DFT results

Formula & Space group & Theory & Result \\
\hline
Al4PAs3 & Amm2, orthorhombic & PET-OMat-S (machine-learned potential) & unit cell volume 365.5 Å³; number of atoms in the cell 16 \\
CrIrS & Cmcm & HSE06+D3(BJ) & cell volume 183.3 Å³; number of formula units Z 4 \\
HfMoN2 & P-6m2, hexagonal & GGA-PBE & volume of the conventional unit cell 44.13 Å³; number of formula units Z 1 \\
WC-type tantalum carbide & - & MACE-MPA-0 (machine-learned potential) & unit cell volume 23.20 Å³; number of formula units Z 1 \\
Hg2SiS4 & I-42m, tetragonal & DFT-LDA & unit cell volume (Z = 2) 323.0 Å³ \\
La3ZnAl3Si2 & P-62m, hexagonal & r²SCAN & unit-cell volume (Z = 1) 202.6 Å³ \\
Hf2CN & P-3m1, trigonal & r²SCAN & volume of the unit cell (Z = 1) 48.38 Å³ \\
CoAgGe & Pnma, orthorhombic & r²SCAN & cell volume (12 atoms) 172.7 Å³; volume per atom 14.39 Å³ \\
BaSe3 & P-421m & PET-OMAD-S (machine-learned potential) & conventional cell volume 217.0 Å³; number of formula units Z 2 \\
GeTiO4 & F-43m & GGA-PBE & unit cell volume (Z = 4) 554.9 Å³; volume per atom 23.12 Å³ \\
Ba4Mg4AsP3O2 & Amm2, orthorhombic & GAM & unit cell volume (28 atoms) 666.8 Å³; volume per atom 23.81 Å³ \\
Ti3Cu5 & Cmmm, orthorhombic & GGA-PBEsol & unit-cell volume 213.7 Å³; number of atoms in the cell 16; volume per atom 13.36 Å³ \\